zircon-type ScVO$_{4}$ (I4$_{1}$/amd); optB88-vdW; cell volume: 286.1 Å³; number of formula units Z: 4
Mg2Rh3Al (Cmmm); DFT (r2SCAN); cell volume V: 169.7 Å³; number of formula units Z: 2
ordered Cd$_{0.2}$Hg$_{0.4}$Zn$_{0.4}$Te (Imm2); DFT-PBE; volume of the conventional unit cell (20 atoms): 674.6 Å³; volume per atom: 33.73 Å³
CuNiO2 (C2/m); SevenNet-l3i5 (machine-learned potential); cell volume V (8 atoms): 79.92 Å³
AgBiO$_{2}$ (P2$_{1}$/m); DFT (r2SCAN); unit cell volume: 143.2 Å³; number of formula units Z: 2
ReMn2CuSi5 (Imm2); DFT (r2SCAN); volume of the unit cell (18 atoms): 212.4 Å³
Ca2Tl3In (P-3m1); DFT (r2SCAN); unit cell volume (Z = 1): 167.0 Å³
Sc$_{5}$Fe (C2/m); PET-OMat-S (machine-learned potential); cell volume V (Z = 2): 260.0 Å³